Computed values

At the r2SCAN with HSE06 band edges level, Ti vacancy in ZnTi(BO3)2 (space group P21/c) (in the growth that favours it most) shows a formation energy with Fermi level at valence band top (charge -3) of 13.12 eV and a formation energy with Fermi level at valence band top (charge -4) of 15.38 eV.